DFT results

At the r²SCAN+rVV10 level, Br8CsK4Rb3 (R-3m) shows a hole effective mass in the ab plane of 3.6 m_0 and a mh* (∥ c) of 3.8 m_0.
According to r2SCAN, Si on Sc's site next to a vacancy of O in cubic Sc2O3 (Ia-3) has a pair binding energy for Si_Sc^+ + V_O^2+ → (Si_Sc-V_O)^3+ (positive means attraction) of 0.65 eV, a pair binding energy for Si_Sc^+ + V_O^+ → (Si_Sc-V_O)^2+ (positive means attraction) of 0.40 eV, a pair binding energy for Si_Sc^+ + V_O^0 → (Si_Sc-V_O)^+ (positive means attraction) of 0.51 eV and a pair binding energy for Si_Sc^- + V_O^0 → (Si_Sc-V_O)^- (positive means attraction) of 1.24 eV.
According to HSE06, GeNaSbTe3 (Cm) has a computed direct band gap of 0.74 eV and a computed band gap with SOC of 0.50 eV.
According to r2SCAN, Mn4ScW (F-43m) has a fractional change in magnetic moment per fractional change in volume of 1.56 and a bulk modulus of 92.6 GPa.
At the r2SCAN level, Ba2GaO6Sb (Fm-3m) shows a V/N of 13.1 Å³ per atom.
According to r²SCAN, for the best-conducting or the mean polarisation, La4Nb4W5O27 (P4/mmm) (wavelength: 633, thickness: 10) has a lowest plasmon excitation energy (polarization-averaged or polarized along the best-conducting direction) of 2.00 eV.
At the r2SCAN level, S3Sc5Se3Y (Cm) shows a mean interatomic distance between scandium and its 6 nearest neighbouring atoms of 2.699 Å and a mean interatomic distance between yttrium and its 6 nearest neighbouring atoms of 2.750 Å.
According to r2SCAN, Mo2NbTaW4 (P-4m2) has a mean imaginary part of the interband dielectric function from 800 to 2500 nm of 35.
According to r²SCAN+rVV10, BaFGeIn (P4/nmm) (temperature: 300 K) (remark: metallic, and in good metals electrons carry most of the heat; the lattice part leaves out scattering by electrons, so may be too high) has a lattice thermal conductivity along the a axis of 3.8 W/m·K, a κL,b of 3.8 W/m·K and a κ_lat (c axis) of 2.0 W/m·K.
At the r2SCAN level, GePt2Rh (Fmmm) shows an orbital-resolved DOS at EF for Pt 5d (eV⁻¹ per Pt atom) of 0.77, an orbital-resolved DOS at EF for Rh 4d (eV⁻¹ per Rh atom) of 1.57, an orbital-resolved DOS at EF for Ge 4s (eV⁻¹ per Ge atom) of 0.10 and an orbital-resolved DOS at EF for Ge 4p (eV⁻¹ per Ge atom) of 0.094.
According to HISS, TaPd6Zn (P4/mmm) has a V/N of 14.9 Å³ per atom.
According to r2SCAN, La5Si2Te (I4/mcm) has a Vzz(Si) of 3.94 ×10²¹ V/m², an EFG asymmetry parameter η at the Si site of 0.40, a Vzz(Te) of 6.76 ×10²¹ V/m² and an EFG asymmetry parameter η at the Te site of 0.00.
According to HSE06+BSE, KO4Se (P-1) has a lowest direct exciton binding energy of 3.200 eV and an E_opt (first bright exciton) of 4.105 eV.
According to HSE06, CGe2Si2Zr (Imm2) (remark: doubtful) has a near-Fermi-level density of states (DOS, window half-width ≈ 0.2 eV) of 0.239 states/eV per atom.
At the r2SCAN level, Ca2Pt2Y3 (C2/m) shows a shear modulus of 25.4 GPa, a modulus of elasticity of 64.7 GPa, a Poisson ratio (ν) of 0.27, a density of 6.18 g/cm^3, a bulk modulus of 45.9 GPa and an elastic anisotropy index Aᵁ of 0.39.
At the r2SCAN level, CEr2N2O2 (P-3m1) (remark: without LO-TO splitting) shows a highest optical phonon frequency at Γ of 2140 cm⁻¹.
At the TM level, Ir3NbSi4 (R3) (remark: doubtful: it includes the strain energy of another functional's geometry) shows a formation enthalpy of -0.57 eV per atom.
At the HISS level, Cd3MgTe4 (Pmm2) shows a lowest Γ-point phonon frequency excluding acoustic modes (imaginary reported as negative) of 36.68 cm⁻¹.
At the r²SCAN+rVV10 with HSE06 band edges level, the Zr5Te4 (110)/AlAs (110) contact (remark: this method failed a lab check: a barrier's change between two metals on one substrate) shows a ΦBn of 0.87 eV and a ΦBp of 1.11 eV.
According to Boltzmann equation in r²SCAN, with Al's mass set to 69.7, hexagonal BaAl2O4 (P63) (temperature: 300, mass of: Al, mass: 69.7) has a wave-like tunneling fraction of the lattice thermal conductivity at room temperature from the Boltzmann transport equation in r2SCAN with the mass of one element altered of 69.24 %, a four-phonon contribution to the total scattering rate of heat-carrying phonons at room temperature with one element's mass modified (BTE, r2SCAN) of 23.6 %, a mean free path above which phonons carry half of the heat at room temperature (Boltzmann transport equation, r²SCAN, altered mass for one element) of 0.9 nm, a r2SCAN phonon thermal conductivity in the a direction at room temperature from Boltzmann transport theory with one element's mass artificially altered of 0.92 W/m·K, a b-axis lattice thermal conductivity at room temperature (BTE, r2SCAN) with the atomic mass of one element changed of 0.92 W/m·K and a lattice thermal conductivity along the c axis at room temperature (BTE, r2SCAN, one element's mass modified) of 1.69 W/m·K.
According to r2SCAN, Nb8RhSi2Sb4 (I-42m) has a density of states at the Fermi energy of 0.52 per eV per atom.
According to r2SCAN, LuPuSe2 (R-3m) has a V/N of 23.9 Å³ per atom.
According to r2SCAN, Cs2KMg2H7 (I4/mmm) has a hole effective mass in the ab plane of 0.82 m_0 and a mh* (∥ c) of 6.0 m_0.
At the r2SCAN level, CoGa2S4 (I-42m) (temperature: 600 K) shows a frequency below which phonons contribute 50% of κL in 100 nm grains of 69 cm⁻¹ and a frequency below which phonons contribute 90% of κL in 100 nm grains of 125 cm⁻¹.
At the r2SCAN level, Nb2Si2Ta (P4/mbm) (+1.6% equibiaxial strain in (110)) shows a near-Fermi-level density of states (DOS, window half-width ≈ 0.2 eV) of 0.562 states/eV per atom, an energy relative to the unstrained structure of 9.316 meV/atom and a mean in-plane stress (negative in compression) of 6.028 GPa.
At the r2SCAN level, Y2Ru3Si (P63/mmc) shows an Y 4d orbital occupancy per atom of 2.1, an occupied Y 4d band centre relative to EF of -2.26 eV, a Ru 4d orbital occupancy per atom of 7.3, an occupied Ru 4d band centre relative to EF of -2.42 eV, a Si 3p orbital occupancy per atom of 2.8 and an occupied Si 3p band centre relative to EF of -3.72 eV.
At the r²SCAN+rVV10 level, LaPSeY (R3m) shows an elastic stiffness constant C11 of 144 GPa, an elastic stiffness constant C12 of 41.2 GPa, an elastic stiffness constant C13 of 60.1 GPa, an elastic stiffness constant C33 of 126 GPa, an elastic stiffness constant C44 of 67.6 GPa and an elastic stiffness constant C14 of 24.4 GPa.
At the PET-MAD-S 1.6 (machine-learned potential) level, B2 InPd ((111) biaxial strain, ε∥ = +2%, ε⊥ = 0) shows a lowest Γ-point phonon frequency excluding acoustic modes (imaginary reported as negative) of 112.2 cm⁻¹.
According to r2SCAN, FeSi-type CrGe (ε_[111] = -1.5%, uniaxial) (remark: doubtful) has an energy relative to the unstrained structure of 1.843 meV/atom and a stress along the uniaxial loading direction (positive for tension) of -2.701 GPa.
According to r2SCAN, PtV (Pm-3m) (at the lattice parameters of TiPt) has a near-Fermi-level density of states (DOS, window half-width ≈ 0.2 eV) of 1.247 states/eV per atom, an average band velocity magnitude at EF of 3.068 10⁵ m/s, a spin polarization around the Fermi energy of 50.21 % and a largest atomic spin magnetic moment of 2.173 μB.
According to r²SCAN+U+rVV10, F4MnRb2 (I4/mmm) has a bulk modulus of 49 GPa.
According to r²SCAN+rVV10, GeS3Si (P21/c) (temperature: 300 K) has a κ_lat of 1.8 W/m·K, a lattice thermal conductivity without isotope scattering of 1.9 W/m·K, a lattice thermal conductivity κL for 100 nm grains of 1.3 W/m·K, a lattice thermal diffusivity (D_lat) of 1.2 mm²/s, a constant-volume heat capacity of 1.53 MJ/(m³ K) and a mode-heat-capacity-weighted average anharmonic linewidth as a percentage of frequency of 2.2.